## intermetallic TiNiAl3 in Cmcm
PBEsol+DMFT results
Sommerfeld coefficient: 10.050 mJ/(mol K²)

## Mn3B4 in Immm
PBEsol+DMFT results
Sommerfeld coefficient: 63.406 mJ/(mol K²)

## intermetallic NiSn4 in P4/nbm
PBEsol+DMFT results
Sommerfeld coefficient: 5.980 mJ/(mol K²)

## CoAgCu3 in R3m, -3% biaxial strain in the (0001) plane
PBEsol+DMFT results
Sommerfeld coefficient: 32.990 mJ/(mol K²)

## intermetallic Ti3Al in I4/mmm
PBEsol+DMFT results
Sommerfeld coefficient: 12.432 mJ/(mol K²)

## intermetallic YCo4Ga in F-43m
PBEsol+DMFT results
Sommerfeld coefficient: 81.30 mJ/(mol K²)

## intermetallic AuNi3Sn3 in Cm
PBEsol+DMFT results
Sommerfeld coefficient: 8.512 mJ/(mol K²)

## CsCl-type FeAl
PBEsol+DMFT results
Sommerfeld coefficient: 11.098 mJ/(mol K²)

## Ta6PdPt in Pm-3, -1.6% uniaxial strain along [111]
PBEsol+DMFT results
Sommerfeld coefficient: 16.544 mJ/(mol K²)

## zirconium manganese phosphide (ZrMn2P2) in I4/mmm, (100) surface plane, 5.7 Å thick layer
PBEsol+DMFT results
Sommerfeld coefficient: 57.45 mJ/(mol K²)

## intermetallic TiCu3 in Pm-3m, at the lattice parameters of TiPd3
PBEsol+DMFT results
Sommerfeld coefficient: 29.280 mJ/(mol K²)

## titanium carbide (TiC) in P63/mmc
PBEsol+DMFT results
Sommerfeld coefficient: 1.502 mJ/(mol K²)
experimental value: TiC (B1 (NaCl type), Fm-3m): Sommerfeld coefficient = 0.51 mJ/(mol K²)